Simulation summary

Crystal, Symmetry, Case, Method, Result, lab value
LiMgGe, P-62m, -, PBE, crystallographic density Dx 3.24 g/cc; ΔE vs. competing phases 8 meV/atom; atomisation energy per atom 2.58 eV atom⁻¹; electronic density of states at the Fermi level N(EF) 0.28 per eV per atom, -
TaCoNi, "Imma, #74", -, r2SCAN, crystallographic density Dx 13.09 g/cc, -
Th2Pd2Sn, "C2/c, #15", -, r2SCAN, crystallographic density Dx 11.20 g/cc; ΔE vs. competing phases 124 meV/atom; atomisation energy per atom 5.44 eV atom⁻¹; electronic density of states at the Fermi level N(EF) 1.00 per eV per atom, -
Mg5Ga3, I4/mcm, -, r2SCAN, crystallographic density Dx 3.42 g/cc; ΔE vs. competing phases 29 meV/atom; atomisation energy per atom 2.26 eV atom⁻¹; electronic density of states at the Fermi level N(EF) 0.33 per eV per atom, -
K5PdSbH2, "P4/mmm, #123", -, r2SCAN, crystallographic density Dx 2.57 g/cc; ΔE vs. competing phases 0 meV/atom; atomisation energy per atom 2.15 eV atom⁻¹, -
HfMo8Ga, P-1, no spin, r2SCAN, crystallographic density Dx 10.56 g/cc; atomisation energy per atom 5.47 eV atom⁻¹; electronic density of states at the Fermi level N(EF) 0.53 per eV per atom, -
SrPt2Ag3, "P6/mmm, #191", -, r2SCAN, crystallographic density Dx 10.98 g/cc; ΔE vs. competing phases 146 meV/atom; electronic density of states at the Fermi level N(EF) 0.29 per eV per atom, -
Ba2AgF7, "C2/m, #12", -, r2SCAN, crystallographic density Dx 5.11 g/cc; ΔE vs. competing phases 17 meV/atom; atomisation energy per atom 4.31 eV atom⁻¹, -
Li7Mn5As6, "C222, #21", -, r2SCAN, crystallographic density Dx 3.92 g/cc; atomisation energy per atom 3.16 eV atom⁻¹; electronic density of states at the Fermi level N(EF) 0.208 per eV per atom, -
RbMn4AsSe3, "I4mm, #107", -, r2SCAN+rVV10, crystallographic density Dx 4.79 g/cc; ΔE vs. competing phases 74 meV/atom; atomisation energy per atom 3.72 eV atom⁻¹; electronic density of states at the Fermi level N(EF) 0.15 per eV per atom, -
L21 SmAu2In, -, -, PBE, crystallographic density Dx 12.30 g/cc; ΔE vs. competing phases -47 meV/atom; electronic density of states at the Fermi level N(EF) 0.40 per eV per atom, -
Cu3Sb4O6F6, "I23, #197", -, PBE, crystallographic density Dx 5.24 g/cc; ΔE vs. competing phases 93 meV/atom; atomisation energy per atom 3.90 eV atom⁻¹; electronic density of states at the Fermi level N(EF) 0.02 per eV per atom, -
Cs2CrCl4, Cmce, -, r2SCAN+U+rVV10, crystallographic density Dx 3.49 g/cc; ΔE vs. competing phases -14 meV/atom, -
Sc2Ru3Si, "P6_3/mmc, #194", -, r2SCAN, crystallographic density Dx 7.36 g/cc; atomisation energy per atom 5.89 eV atom⁻¹; electronic density of states at the Fermi level N(EF) 0.654 per eV per atom, -
WCuB, "Cmcm, #63", -, PBE, crystallographic density Dx 12.85 g/cc; ΔE vs. competing phases 161 meV/atom; atomisation energy per atom 6.14 eV atom⁻¹; electronic density of states at the Fermi level N(EF) 0.45 per eV per atom, -
HfBeZn, "P6_3/mmc, #194", -, r2SCAN+rVV10, crystallographic density Dx 9.55 g/cc; atomisation energy per atom 4.31 eV atom⁻¹; electronic density of states at the Fermi level N(EF) 0.481 per eV per atom, -
PbZrO3, R3c, -, PBEsol, crystallographic density Dx 8.09 g/cc, PbZrO3 (Pbam): density 8.3 g/cm³
Sr2Fe2O5, "I4/mmm, #139", -, r2SCAN+rVV10, crystallographic density Dx 5.10 g/cc; atomisation energy per atom 5.34 eV atom⁻¹, -
Hf5CuGe3, "P6_3/mcm, #193", -, r2SCAN, crystallographic density Dx 12.07 g/cc; ΔE vs. competing phases 69 meV/atom; atomisation energy per atom 5.86 eV atom⁻¹; electronic density of states at the Fermi level N(EF) 0.60 per eV per atom, -
HfAl4, "I4/m, #87", -, r2SCAN, crystallographic density Dx 5.58 g/cc; ΔE vs. competing phases 145 meV/atom; atomisation energy per atom 4.35 eV atom⁻¹; electronic density of states at the Fermi level N(EF) 0.51 per eV per atom, -
antifluorite dimagnesium plumbide, -, -, r2SCAN, crystallographic density Dx 5.34 g/cc; ΔE vs. competing phases -50 meV/atom; atomisation energy per atom 2.25 eV atom⁻¹, density 5.1 g/cm³ (antifluorite)
Mg5Tl, "Cm, #8", -, r2SCAN, crystallographic density Dx 3.89 g/cc; ΔE vs. competing phases 34 meV/atom; atomisation energy per atom 1.77 eV atom⁻¹; electronic density of states at the Fermi level N(EF) 0.37 per eV per atom, -
Ca2AuBi, "Fm-3m, #225", -, r2SCAN, crystallographic density Dx 7.42 g/cc; atomisation energy per atom 3.40 eV atom⁻¹; electronic density of states at the Fermi level N(EF) 0.00 per eV per atom, -
LiAlSi, "P-6m2, #187", -, r2SCAN, crystallographic density Dx 2.14 g/cc; atomisation energy per atom 3.30 eV atom⁻¹; electronic density of states at the Fermi level N(EF) 0.272 per eV per atom, -
NiCl2, I212121, -, PBE, crystallographic density Dx 2.57 g/cc; ΔE vs. competing phases 131 meV/atom; atomisation energy per atom 3.08 eV atom⁻¹, "NiCl2 (R-3m): cohesive energy 3.37 eV per atom (heats of formation); NiCl2 (hexagonal, R-3m): density 3.51 g/cm³"
CsSiI3, R3m, -, PBE, crystallographic density Dx 4.04 g/cc; ΔE vs. competing phases 108 meV/atom; atomisation energy per atom 2.56 eV atom⁻¹, -
Li7Ti2Al3, "P4mm, #99", -, r2SCAN, crystallographic density Dx 1.80 g/cc; ΔE vs. competing phases 71 meV/atom; atomisation energy per atom 2.72 eV atom⁻¹; electronic density of states at the Fermi level N(EF) 0.36 per eV per atom, -
LaIr2B2, "Fddd, #70", -, r2SCAN, crystallographic density Dx 11.80 g/cc; ΔE vs. competing phases -63 meV/atom; atomisation energy per atom 6.96 eV atom⁻¹; electronic density of states at the Fermi level N(EF) 0.41 per eV per atom, -
Ba4ZnS5, "C2/m, #12", -, r2SCAN, crystallographic density Dx 4.34 g/cc; ΔE vs. competing phases 41 meV/atom; atomisation energy per atom 4.55 eV atom⁻¹, -
NaSrFe2O6, Fm-3m, -, r2SCAN, crystallographic density Dx 4.96 g/cc; ΔE vs. competing phases 71 meV/atom; atomisation energy per atom 4.74 eV atom⁻¹; electronic density of states at the Fermi level N(EF) 0.27 per eV per atom, -
InAl2N3, "I-4m2, #119", -, PBEsol, crystallographic density Dx 4.872 g/cc; average distance from each atom to its closest neighbor 1.947 Å; unit-cell parameter a 3.234 Å; unit cell dimension c 13.74 Å; mean distance d_avg of the 4 nearest atoms from the N site 1.986 Å, -
Nb3TeCl7, P3m1, -, r2SCAN+rVV10, crystallographic density Dx 3.98 g/cc; ΔE vs. competing phases 14 meV/atom; atomisation energy per atom 4.44 eV atom⁻¹, -